Simulation summary

Q: What does r2SCAN+U give for MnGaSbO6 [P4_2nm]?
A: The unit-cell volume (Z = 2) is 184.5 Å³.

Task: estimate the DFT-HSE06 result for SrLa2S2H4 [I4/mmm].
Answer: cell volume 314.3 Å³ and number of formula units Z 2

Q: What does DFT (LDA) give for face-centered cubic platinum?
A: The unit-cell volume (4 atoms) is 58.87 Å³.

Q: What does DFT (LDA) give for SnS [P63/mmc]?
A: The cell volume V is 91.86 Å³, the number of atoms in the cell is 4 and the volume per atom is 22.96 Å³.

Task: estimate the DFT-r2SCAN result for KCl3 [P-1].
Answer: unit-cell volume 257.2 Å³, number of atoms in the cell 8 and volume per atom 32.16 Å³

Task: estimate the DFT-r2SCAN result for TiAg2F8 [P-3m1].
Answer: conventional cell volume 153.2 Å³, number of atoms in the cell 11 and volume per atom 13.93 Å³

Q: What does r2SCAN+rVV10 give for Ga4Sb3As [P-43m]?
A: The unit cell volume is 215.2 Å³, the number of formula units Z is 1 and the volume per atom is 26.90 Å³.

Task: estimate the DFT-PBEsol result for CsMg4Bi3 [P4/mmm].
Answer: unit cell volume 262.2 Å³ and number of formula units Z 1

Q: What does DFT-r2SCAN give for Pr5GeSi2 [I4/mcm]?
A: The unit cell volume (32 atoms) is 881.9 Å³ and the volume per atom is 27.56 Å³.

Task: estimate the DFT-HSE06 result for CdFe15TiGe7O32 [Cm].
Answer: conventional cell volume 1217 Å³, number of atoms in the cell 112 and volume per atom 10.87 Å³

Q: What does DFT-r2SCAN give for YPtSn [P-62m]?
A: The volume of the unit cell is 194.8 Å³ and the number of atoms in the cell is 9.

Task: estimate the DFT-r2SCAN result for Ti2Ir [I4/mmm].
Answer: unit cell volume 91.42 Å³, number of atoms in the cell 6 and volume per atom 15.24 Å³

Task: estimate the MACE-MPA-0 (machine-learned potential) result for CsRbPb2Br6 [Pmn2_1].
Answer: unit-cell volume 792.3 Å³, number of formula units Z 2 and volume per atom 39.62 Å³

Q: What does DFT-r2SCAN give for Ba2ZnS3 [Pnma]?
A: The cell volume (24 atoms) is 645.8 Å³.

Q: What does DFT-r2SCAN give for Mg10Zn10W6ON24Te [P3]?
A: The cell volume V is 672.4 Å³, the number of formula units Z is 1 and the volume per atom is 12.93 Å³.

Task: estimate the BEEF-vdW result for Ag3Si [Cmmm].
Answer: unit cell volume 142.1 Å³, number of formula units Z 2 and volume per atom 17.77 Å³

Task: estimate the DFT-r2SCAN result for HfSn3O8 [Cmmm].
Answer: unit cell volume (Z = 2) 260.5 Å³

Task: estimate the r2SCAN+rVV10 result for YAlC [Cmcm].
Answer: volume of the unit cell 213.5 Å³ and number of formula units Z 4

Task: estimate the DFT-r2SCAN result for InGaP2 [P3m1].
Answer: volume of the conventional unit cell 184.7 Å³, number of formula units Z 2 and volume per atom 23.09 Å³

Q: What does SevenNet-l3i5 (machine-learned potential) give for Hf2InC MAX phase [P63/mmc]?
A: The unit cell volume (8 atoms) is 143.3 Å³ and the volume per atom is 17.91 Å³.

Task: estimate the MACE-MPA-0 (machine-learned potential) result for In2NiAg2Cu7 [Pmm2].
Answer: unit cell volume (Z = 1) 174.4 Å³ and volume per atom 14.53 Å³

Task: estimate the r2SCAN+U result for Sr2Cr2O5N [P4/mmm].
Answer: conventional cell volume 112.0 Å³ and number of formula units Z 1

Q: What does r2SCAN+rVV10 give for Bi7WAs8S24 [P1]?
A: The cell volume (Z = 1) is 945.2 Å³.

Task: estimate the DFT-r2SCAN result for Rb2GeTeO6 [Imma].
Answer: volume of the unit cell 558.4 Å³, number of atoms in the cell 40 and volume per atom 13.96 Å³